formula & space group & system & method & result \\
\hline
Ac2Cu2O5 & P42/m & - & r2SCAN+U & bulk modulus B 127 GPa \\
SrPdGa3 & Cmcm & neutral Pd vacancy, Pd-rich & r²SCAN & defect formation energy without geometry optimisation 2.27 eV; change in total magnetization 0.0 μB \\